Simulation summary

At the Boltzmann equation in r²SCAN level, Ni2FeSbO6 [R3] (remark: without scattering by spins) shows a κ_ph anisotropy ratio (max/min, 300 K, r2SCAN-BTE) of 1.02, a smallest principal value of the lattice thermal conductivity tensor at room temperature calculated with the r²SCAN functional of 12.38 W/(m·K) and a BTE-calculated mean phonon thermal conductivity κ_ph at room temperature using the r²SCAN functional of 12.53 W/(m·K).